Formula & Symmetry & Method & Remark & Result \\
\hline
AgInGa$_{4}$Te$_{8}$ & C2 & r2SCAN+rVV10 & - & phonon entropy S$_{ph}$(50 K) 116 J/(mol K); phonon entropy S$_{ph}$(100 K) 266 J/(mol K); phonon entropy S$_{ph}$(200 K) 473 J/(mol K); phonon entropy S$_{ph}$(298 K) 606 J/(mol K); phonon entropy S$_{ph}$(600 K) 846 J/(mol K); phonon entropy S$_{ph}$(1000 K) 1023 J/(mol K) \\
La$_{2}$MgAg$_{4}$Al$_{3}$ & P$\bar{4}$m2 & r2SCAN & - & energy above the hull (EAH) 42 meV atom⁻¹; cohesive energy 3.52 eV atom⁻¹; electronic DOS g(E$_{F}$) 0.65 per eV per atom; bare Sommerfeld coefficient 15.3 mJ/(mol K²); mass per unit volume 6.16 g cm⁻³ \\
AgNiF$_{3}$ & Pnma & r2SCAN+U & - & constant-volume heat capacity at 50 K 30.0 J/(mol K); constant-volume heat capacity at 100 K 63.5 J/(mol K); constant-volume heat capacity at 200 K 98.0 J/(mol K); constant-volume heat capacity at 298 K 110.5 J/(mol K); constant-volume heat capacity at 600 K 121.0 J/(mol K); constant-volume heat capacity at 1000 K 123.5 J/(mol K) \\
CaRhAg & Imma & PBEsol+DMFT & - & γ$_{el}$ 6.204 mJ/(mol K²) \\
W2Au3P5 & Pmn21 & PET-MAD, harmonic, at constant volume, on a structure that the potential relaxed and DFT didn't & - & harmonic vibrational heat capacity at T = 298 K using a machine-learning force field (MLFF) 222 J/(mol K) \\
RbSF$_{5}$ & Pnma & harmonic phonons in HSE06 (as a correction to r2SCAN's) & relaxed again to an a axis 7% longer than its try's & upper-to-lower edge frequency ratio of the lowest phonon band gap (HSE06, 1 if no gap) 1.96; E$_{ZPE}$ from HSE06 phonons 53.0 meV atom⁻¹; lattice vibrational entropy at 298 K from HSE06 harmonic phonons 221.9 J/(mol K); heat capacity at 298 K in the harmonic approximation (HSE06) 142.1 J/(mol K) \\
Mg$_{2}$Fe$_{3}$P & R$\bar{3}$m & r2SCAN & - & energy above the hull (EAH) 183 meV atom⁻¹; cohesive energy 3.63 eV atom⁻¹; electronic DOS g(E$_{F}$) 0.67 per eV per atom; bare Sommerfeld coefficient 9.42 mJ/(mol K²); mass per unit volume 5.04 g cm⁻³ \\
Mn3Ir & Pm-3m & PBEsol+DMFT & - & γ$_{el}$ 31.012 mJ/(mol K²) \\
MgZn3O4 & I4/mmm & r2SCAN, harmonic & - & edge wavenumber ratio ν$_{high}$/ν$_{low}$ for the first gap in the r2SCAN lattice vibration spectrum (1 in the absence of a gap) 1; r2SCAN zero-point vibrational energy 55.9 meV atom⁻¹; r²SCAN-calculated S$_{vib}$ at 298 K 166.4 J/(mol K) \\
FePd$_{2}$Cu$_{5}$ & Pbam & r2SCAN & - & energy above the hull (EAH) 38 meV atom⁻¹; cohesive energy 4.10 eV atom⁻¹; electronic DOS g(E$_{F}$) 0.44 per eV per atom; bare Sommerfeld coefficient 8.24 mJ/(mol K²); mass per unit volume 9.70 g cm⁻³ \\
copper gallium telluride (CuGaTe$_{2}$) & R3m & r2SCAN+rVV10 & - & constant-volume heat capacity at 50 K 42.4 J/(mol K); constant-volume heat capacity at 100 K 74.0 J/(mol K); constant-volume heat capacity at 200 K 91.6 J/(mol K); constant-volume heat capacity at 298 K 96.0 J/(mol K); constant-volume heat capacity at 600 K 98.8 J/(mol K); constant-volume heat capacity at 1000 K 99.6 J/(mol K) \\
Cs$_{2}$Ni$_{3}$Se$_{4}$ & Fmmm & r2SCAN+rVV10 & - & phonon entropy S$_{ph}$(50 K) 55.8 J/(mol K); phonon entropy S$_{ph}$(100 K) 138.6 J/(mol K); phonon entropy S$_{ph}$(200 K) 262.8 J/(mol K); phonon entropy S$_{ph}$(298 K) 345.6 J/(mol K); phonon entropy S$_{ph}$(600 K) 497.7 J/(mol K); phonon entropy S$_{ph}$(1000 K) 612.0 J/(mol K) \\
Nb$_{2}$Mn & I4/mmm & PBEsol+DMFT & - & γ$_{el}$ 4.692 mJ/(mol K²) \\
Mg$_{5}$Zn$_{12}$Al$_{2}$ & C2/m & r2SCAN & - & energy above the hull (EAH) 108 meV atom⁻¹; cohesive energy 1.78 eV atom⁻¹; electronic DOS g(E$_{F}$) 0.29 per eV per atom; bare Sommerfeld coefficient 13.1 mJ/(mol K²); mass per unit volume 5.02 g cm⁻³ \\
Ba$_{4}$RhAg$_{2}$ & C2/m & r2SCAN & - & energy above the hull (EAH) 33 meV atom⁻¹; cohesive energy 2.98 eV atom⁻¹; electronic DOS g(E$_{F}$) 0.57 per eV per atom; bare Sommerfeld coefficient 9.38 mJ/(mol K²); mass per unit volume 5.31 g cm⁻³ \\
MgGa$_{2}$SnN$_{4}$ & Pmn2$_{1}$ & r2SCAN, harmonic, at constant volume & - & harmonic vibrational heat capacity at 298 K calculated with r2SCAN 143.2 J/(mol K) \\
CaLaMgGa & F$\bar{4}$3m & r2SCAN & - & energy above the hull (EAH) 79 meV atom⁻¹; cohesive energy 2.99 eV atom⁻¹; electronic DOS g(E$_{F}$) 0.41 per eV per atom; bare Sommerfeld coefficient 3.88 mJ/(mol K²); mass per unit volume 4.07 g cm⁻³ \\
Sr$_{3}$AgAu$_{2}$ & Cmmm & r2SCAN & - & energy above the hull (EAH) 61 meV atom⁻¹; cohesive energy 3.10 eV atom⁻¹; electronic DOS g(E$_{F}$) 0.73 per eV per atom; bare Sommerfeld coefficient 10.32 mJ/(mol K²); mass per unit volume 7.52 g cm⁻³; formation energy with SOC -0.585 eV atom⁻¹ \\
AuScS$_{2}$ & R$\bar{3}$m & r2SCAN, harmonic, at constant volume & - & harmonic vibrational heat capacity at 298 K calculated with r2SCAN 90.0 J/(mol K) \\
La2Sn3Bi3 & Pmmm & r2SCAN+rVV10 & - & energy above the hull (EAH) 57 meV atom⁻¹; cohesive energy 3.91 eV atom⁻¹; electronic DOS g(E$_{F}$) 0.64 per eV per atom; bare Sommerfeld coefficient 12.00 mJ/(mol K²); mass per unit volume 8.98 g cm⁻³; formation energy with SOC -0.600 eV atom⁻¹ \\
Sc$_{4}$Rh$_{3}$Ir & I4/mmm & r2SCAN & - & energy above the hull (EAH) 1 meV atom⁻¹; cohesive energy 6.04 eV atom⁻¹; electronic DOS g(E$_{F}$) 0.27 per eV per atom; bare Sommerfeld coefficient 5.12 mJ/(mol K²); mass per unit volume 8.54 g cm⁻³; formation energy with SOC -1.085 eV atom⁻¹ \\
VRh & P4/mmm & PBEsol+DMFT & - & γ$_{el}$ 7.196 mJ/(mol K²) \\
Co$_{4}$CuGa$_{11}$ & P2/m & r2SCAN & - & energy above the hull (EAH) 13 meV atom⁻¹; cohesive energy 3.56 eV atom⁻¹; electronic DOS g(E$_{F}$) 0.29 per eV per atom; bare Sommerfeld coefficient 10.9 mJ/(mol K²); mass per unit volume 7.32 g cm⁻³ \\
B$_{2}$SeS$_{2}$ & I4$_{1}$md & r2SCAN & - & constant-volume heat capacity at 50 K 13.0 J/(mol K); constant-volume heat capacity at 100 K 34.5 J/(mol K); constant-volume heat capacity at 200 K 68.0 J/(mol K); constant-volume heat capacity at 298 K 89.5 J/(mol K); constant-volume heat capacity at 600 K 113.5 J/(mol K); constant-volume heat capacity at 1000 K 120.5 J/(mol K) \\